DFT results

With DFT (r2SCAN), we obtain for PaNi2Al3 in P6/mmm, #191 a cell volume V of 93.00 Å³ and a number of formula units Z of 1.
With DFT (r2SCAN), we obtain for La3FeNiAu2 in Cm (remark: not the ground state) a unit cell volume (Z = 2) of 344.4 Å³.
With DFT (r2SCAN), we obtain for nisbite (NiSb2) a cell volume V of 126.4 Å³, a number of formula units Z of 2 and a volume per atom of 21.06 Å³.
Calculations on Ba2SrMn2O8 in R-3m, #166 with PET-OMat-S (machine-learned potential) yield a volume of the conventional unit cell (hexagonal axes) of 613.3 Å³, a number of formula units Z of 3 and a volume per atom of 15.73 Å³.
Calculations on CaTlSCl in R3m, #160 with r2SCAN+rVV10+SOC yield a volume of the unit cell (hexagonal axes) of 329.3 Å³ and a number of atoms in the cell of 12.
With DFT (PBEsol), we obtain for HfZrCo2Zn in Imm2, #44 a cell volume V of 151.1 Å³ and a number of formula units Z of 2.
With OFR2, we obtain for MgHgZn2SeS3 in Cm, #8 a conventional cell volume of 356.5 Å³ and a number of formula units Z of 2.
Calculations on rock-salt PbTe in Fm-3m with PET-MAD-S 1.6 (machine-learned potential) yield a volume of the unit cell (8 atoms) of 281.0 Å³.
With SevenNet-l3i5 (machine-learned potential), we obtain for GeSi5N8 in I-4, #82 a unit-cell volume of 280.9 Å³ and a number of formula units Z of 2.
Calculations on CsRb3I2Br2 in I4/mmm, #139 with DFT (PBE) yield a unit cell volume of 808.4 Å³ and a number of formula units Z of 2.
With AM05, we obtain for Hg2TeS in P-4m2 a cell volume V (4 atoms) of 117.2 Å³.
Calculations on zinc-blende SiGe in F-43m with DFT (PBE) yield a unit cell volume of 179.7 Å³, a number of atoms in the cell of 8 and a volume per atom of 22.46 Å³.
With DFT (LDA), we obtain for Zr2GaC in R3m, #160 a unit-cell volume (hexagonal axes) of 194.4 Å³, a number of atoms in the cell of 12 and a volume per atom of 16.20 Å³.
With DFT (r2SCAN), we obtain for Cs20K6Si6O25 in P1, #1 a unit cell volume (57 atoms) of 1420 Å³.
Calculations on CdAlGaS4 in I-4, #82 with MACE-MPA-0 (machine-learned potential) yield a volume of the unit cell of 326.8 Å³, a number of atoms in the cell of 14 and a volume per atom of 23.34 Å³.
With WC, we obtain for Pb3SnSe3Te in Amm2, #38 a conventional cell volume of 474.4 Å³ and a number of atoms in the cell of 16.